WMoO4 (space group P-6m2) by DFT-LDA => unit-cell volume 65.98 Å³, number of formula units Z 1, volume per atom 11.00 Å³